## orthorhombic Pu3UK4O12 (Immm)
r2SCAN shifted to the HSE06 gap results
RI at 589 nm (along a): 2.52
refractive index along the b axis at 589 nm: 2.52
refractive index at 589 nm for light polarized along c: 2.59

## monoclinic HfSrNa2S4 (P2/m)
r2SCAN shifted to the HSE06 gap results
refractive index at 589 nm in a direction 43° from the a axis: 2.28
refractive index along the b axis at 589 nm: 2.50
n (λ = 589 nm, E at 24° to c): 2.50

## monoclinic PaAu2Cs2Te4 (C2/m)
r2SCAN+rVV10 shifted to the HSE06 gap results
refractive index at 589 nm in a direction 18° from the a axis: 3.10
refractive index along the b axis at 589 nm: 3.82

## TlPbScCl6 (P-31c)
r2SCAN+rVV10 shifted to the HSE06 gap results
refractive index at 589 nm (E ⊥ c): 1.97
refractive index at 589 nm for light polarized along c: 1.90

## hexagonal Np3CsO9 (P6/mmm)
r2SCAN shifted to the HSE06 gap results
refractive index at 589 nm (E ⊥ c): 2.34
refractive index at 589 nm for light polarized along c: 2.33

## Na2ErWO4(PO4) (Ibca)
r2SCAN shifted to the HSE06 gap results
RI at 589 nm (along a): 1.71
refractive index along the b axis at 589 nm: 1.75
refractive index at 589 nm for light polarized along c: 1.72

## Bi4FeAl7O18 (P2)
r2SCAN+U shifted to the HSE06 gap results
refractive index along the b axis at 589 nm: 2.00
n (λ = 589 nm, E at 22° to c): 2.02
refractive index at 589 nm in a direction 22° from the a axis: 2.02

## rhombohedral IrYF6 (R-3)
r2SCAN shifted to the HSE06 gap+SOC results
refractive index at 589 nm (E ⊥ c): 1.57
refractive index at 589 nm for light polarized along c: 1.59

## triclinic C26H22Cu3N8O10 (P-1)
r2SCAN+rVV10 shifted to the HSE06 gap results
n (λ = 589 nm, E at 9° to c): 1.83
refractive index at 589 nm in a direction 43° from the a axis: 1.98
refractive index at 589 nm for light polarized at 48° to b: 2.22

## tetragonal Ga3K (I-4m2)
r2SCAN shifted to the HSE06 gap results
refractive index at 589 nm (E ⊥ c): 4.51
refractive index at 589 nm for light polarized along c: 6.51

## monoclinic FeK3O3 (C2/m)
r2SCAN+U shifted to the HSE06 gap results
n (λ = 589 nm, E at 33° to c): 1.70
refractive index along the b axis at 589 nm: 1.78
refractive index at 589 nm in a direction 45° from the a axis: 1.81

## NbTcS4 (Pm)
r2SCAN+rVV10 shifted to the HSE06 gap results
refractive index along c* at a wavelength of 589 nm: 3.23
RI at 589 nm (along a): 5.17
refractive index along the b axis at 589 nm: 5.97

## BaCu3GaS4 (P3221)
r2SCAN shifted to the HSE06 gap results
refractive index at 589 nm (E ⊥ c): 2.79
refractive index at 589 nm for light polarized along c: 2.73

## triclinic Sm2B4O9 (P-1)
r2SCAN shifted to the HSE06 gap results
refractive index at 589 nm for light polarized at 47° to b: 1.80
refractive index at 589 nm in a direction 19° from the a axis: 1.83
n (λ = 589 nm, E at 26° to c): 1.84

## triclinic MnLaN3 (P-1)
r2SCAN shifted to the HSE06 gap results
n (λ = 589 nm, E at 35° to c): 2.86
refractive index at 589 nm for light polarized at 53° to b: 3.37
refractive index at 589 nm in a direction 6° from the a axis: 5.16

## orthorhombic Hf2WO12P2 (Pbcn)
r2SCAN shifted to the HSE06 gap results
RI at 589 nm (along a): 1.74
refractive index along the b axis at 589 nm: 1.75
refractive index at 589 nm for light polarized along c: 1.75